Computed values

r2SCAN gives Ba$_{3}$SrTc$_{2}$N$_{6}$ (space group P-3m1, trigonal) an average Bader charge of Ba of 1.49 e, an average Bader charge of Sr of 1.55 e, an average Bader charge of Tc of 1.18 e and an average Bader charge of N of -1.40 e. r2SCAN predicts that LaYPt$_{2}$Si$_{2}$ (space group P-3m1, trigonal) has an average Bader charge of La of 1.63 e, an average Bader charge of Y of 1.86 e, an average Bader charge of Pt of -1.95 e and an average Bader charge of Si of 0.20 e. r2SCAN predicts that CaMgAg (space group Pnma, orthorhombic) has an average Bader charge of Ca of 1.34 e, an average Bader charge of Mg of 1.14 e and an average Bader charge of Ag of -2.48 e. r2SCAN predicts that Sr2Ir4Ge3As (space group P-4m2) has an average Bader charge of Sr of 1.41 e, an average Bader charge of Ir of -0.94 e, an average Bader charge of Ge of 0.32 e and an average Bader charge of As of -0.02 e. r2SCAN gives SrIn(PO$_{4}$)$_{2}$ (space group C2/m, monoclinic) an average Bader charge of Sr of 1.73 e, an average Bader charge of In of 2.13 e, an average Bader charge of P of 3.88 e and an average Bader charge of O of -1.45 e. r2SCAN+rVV10 gives Pd2VTe6 (space group C2/m) an average Bader charge of Pd of -0.16 e, an average Bader charge of V of 1.14 e and an average Bader charge of Te of -0.14 e. r2SCAN+U predicts that CsK$_{2}$CrO$_{4}$ (space group I-42m, tetragonal) has an average Bader charge of Cs of 0.85 e, an average Bader charge of K of 0.85 e, an average Bader charge of Cr of 2.07 e and an average Bader charge of O of -1.16 e. r2SCAN gives NiRu$_{3}$P$_{2}$ (space group Pmc2$_{1}$, orthorhombic) an average Bader charge of Ni of 0.28 e, an average Bader charge of Ru of 0.04 e and an average Bader charge of P of -0.20 e.